Calculated properties

## (100) LiY3Te4 surface [I4/mmm]
RPBE results
remark: on (100), next to Y
barrier to splitting gaseous NH3 in RPBE: 0.82 eV
barrier to splitting adsorbed NH3 in RPBE: 1.52 eV
transition-state energy for splitting NH3 in RPBE: 0.822 eV
energy of NH3's fragments side by side in RPBE: -0.63 eV